DFT results

Formula & Space group & Case & Functional & Minimum anti-site pair energy [eV] \\
\hline
Li5Zn2N3 & R3m & - & r²SCAN & -0.12 \\
Ni4Pt7 & No. 2 & - & r²SCAN & -0.03 \\
CuGa5Se8 & No. 111 & elements: metals & r2SCANh & 0.04 \\